First-principles data

Task: estimate the r²SCAN+rVV10 result for C12H12HgN6O8 in P-1, #2.
Answer: ΔH_f -0.3 eV per atom